Simulation summary

## IrO5P in C2/c
r2SCAN results
D(E_F): 0.24 per eV per atom

## CsCuF6 in R-3, fixed CsAuF6 cell
HSE06 results
calculated band gap: 2.84 eV

## IO4PSr2 in P21/c
r2SCAN results
hole mass along the b-axis: 0.62 m_0
hole effective mass along c: 6.2 m_0

## CsKTe5 in Cm
HSE06 results
calculated band gap: 0.88 eV

## F6GaInPb in P312
r2SCAN results
hole effective mass m_h* harmonically averaged over directions: 1.565 m_0
median photon energy hν for optical transitions: 7.413 eV

## dinickel boride in I4/mcm, Mn at the Ni position (MnNi), substituted fraction x = 1/16
MACE-MPA-0 (machine-learned potential) results
ΔE_sub: -0.05 eV

## La5Au2Zn in I4/mcm
r2SCAN results
Zn 3d orbital occupancy per atom: 9.9
occupied Zn 3d band center relative to the Fermi level: -6.94 eV

## (1 1 0)-oriented Cl6Cs2MnTl surface in Fm-3m, 11.2-Å-thick slab
r2SCAN results
net magnetization: 0.40 Bohr magnetons per atom

## amorphous C40Si38N22 at 2.234 g/cm³
r²SCAN+rVV10 results
remark: a learned potential made the glass; this method failed its lab check; its conductivities tend to be low
Allen–Feldman thermal conductivity κ_AF at T = 100 K: 0.415 W m⁻¹ K⁻¹
Allen–Feldman thermal conductivity κ_AF at T = 150 K: 0.646 W m⁻¹ K⁻¹
Allen–Feldman thermal conductivity κ_AF at T = 200 K: 0.810 W m⁻¹ K⁻¹
Allen–Feldman thermal conductivity κ_AF at T = 250 K: 0.923 W m⁻¹ K⁻¹
Allen–Feldman thermal conductivity κ_AF at T = 400 K: 1.10 W m⁻¹ K⁻¹
Allen–Feldman thermal conductivity κ_AF at T = 500 K: 1.15 W m⁻¹ K⁻¹

## Pnma YF3(010) on P3121 Te(10-10)
r²SCAN+rVV10 with HSE06 band edges results
valence band offset (film relative to the substrate): -6.15 eV
conduction band offset (film relative to the substrate): 3.76 eV

## Ca3Ge5O14Zn in P321
r2SCAN results
nearest-neighbour Ge–O distance: 1.71 Å
nearest-neighbour Zn–O distance: 2.09 Å
nearest-neighbour Ca–O distance: 2.30 Å

## AlTi5 in Cmmm
r2SCAN results
mean Ti Bader volume: 15.5 Å3
mean Al Bader volume: 23.4 Å3

## YbCd4O(BO3)3 in Cm
r2SCAN results
effective mass of electrons: 44.00 m_0

## Br7In3Np in Cm
r²SCAN+rVV10 results
size of the spin moment per neptunium atom with spin-orbit interaction included: 2.90 μ_B
net spin moment μ_S from a spin-orbit calculation: 2.88 μB per formula unit

## La3YTe6 in Pnnm
r²SCAN+rVV10 results
electron density-of-states effective mass: 0.40 m_0
conduction band effective density of states N_c at 300 K: 6.5e+18 cm^-3
ΔE to next CB: 0.17 eV
m_h: 0.41 m_0
effective hole mass for density of states calculations: 0.45 m_0
effective density of states in the valence band at 300 K: 7.7e+18 cm^-3

## gamma-yttrium pyrosilicate, n-type carriers
r²SCAN+SOC results
S (600 K, doping 1e+18 cm⁻³): -507 μV K⁻¹
S (600 K, doping 1e+19 cm⁻³): -311 μV K⁻¹
S (600 K, doping 1e+20 cm⁻³): -136 μV K⁻¹
S (600 K, doping 1e+21 cm⁻³): -50 μV K⁻¹

## magnetoplumbite-type Cr9Ga3O19Sr
HSE06 results
calculated band gap: 3.73 eV

## Al24Pt9Sc4 in P-1
r2SCAN results
maximum ρλ over the transport axes: 59.1 ×10⁻¹⁶ Ω m²

## MoNTa in P4/nmm
PBEsol+DMFT results
largest paramagnetic-state d-shell local moment at long times: 0.086 μ_B
largest instantaneous d-shell moment m_inst: 1.709 μ_B
quasiparticle mass enhancement: 1.051

## AgGa4Sr in Cmcm
r2SCAN results
mean atomic volume: 20.6 Å3/atom

## GePd5Ti in P4/mmm
r2SCAN results
formation enthalpy: -0.61 eV per atom

## Ca2LaNi9 in R-3m
r2SCAN results
Ca-site V_zz: 0.03 ×10²¹ V/m²
La-site V_zz: 9.70 ×10²¹ V/m²
asymmetry parameter of the electric field gradient at La: 0.00
absolute value of the nuclear quadrupole coupling constant of lanthanum: 48.3 MHz
highest La NQR frequency: 10.3 MHz

## InNbV2 in P4/mmm
r2SCAN results
d ln μ/d ln V of the magnetic moment μ: 1.66
bulk modulus: 113 GPa

## BGaO4Sn in Pnma, free holes
r²SCAN+SOC results
S (900 K, doping 1e+18 cm⁻³): 717 μV K⁻¹
S (900 K, doping 1e+19 cm⁻³): 519 μV K⁻¹
S (900 K, doping 1e+20 cm⁻³): 322 μV K⁻¹
S (900 K, doping 1e+21 cm⁻³): 138 μV K⁻¹

## zirconium digermanide in Cmcm
r2SCAN results
root mean square Fermi velocity: 5.70 10⁵ m/s
middle plasma frequency divided by the lowest: 1.8

## HgGa4Sb4Se in R3m
r²SCAN+rVV10 results
energy above the ground-state hull: 27 meV/atom
cohesion energy: 2.91 eV per atom
volumetric mass density: 6.09 g/cm³
formation energy with SOC: -0.234 eV per atom

## cubic tungsten(VI) oxide, n-type carriers
HSE06+SOC results
(PF/τ)_max (300 K, abs(S) ≥ 100 μV/K): 13 ×10¹⁰ W/(m K² s)

## ordered Hf0.5Zr0.5O2 in Pc, H–vacancy defect pair (H_i–V_Hf), ordered mixed crystal
HSE06 results
metastable ε(2-/-) − E_v: 1.97 eV
metastable E_c − ε(2-/-): 3.62 eV
metastable ε(3-/2-) − E_v: 1.33 eV
metastable E_c − ε(3-/2-): 4.25 eV

## Al8Co4Mg in I4/mmm
r2SCAN results
maximum ρλ over the transport axes: 20.2 ×10⁻¹⁶ Ω m²
transport spin polarization: 10 %

## AlCoY in Pnma
r2SCAN results
incompressibility: 84 GPa

## Ca4Cd2SbAsBi2 in Cm, on the lattice of Ca4Zn2SbAsBi2
r2SCAN results
softest optical mode frequency at q = 0 (negative if unstable): 44.42 cm-1

## BiScTe3 in C2/c, temperature: 300
Boltzmann equation in r²SCAN+D4 results
lattice thermal conductivity (κ_xx + κ_yy + κ_zz)/3 at 300 K (r2SCAN, BTE): 1.06 W m⁻¹ K⁻¹
lattice thermal conductivity along the least conductive direction at 300 K (BTE, r2SCAN): 0.59 W m⁻¹ K⁻¹
κ_L anisotropy (max/min) at 300 K from the r²SCAN phonon BTE: 2.81
average phonon broadening relative to mode frequency at 300 K from the BTE with the r2SCAN functional: 3.04 %
off-diagonal fraction κ_OD/κ_L at 300 K (BTE, r2SCAN): 14.92 %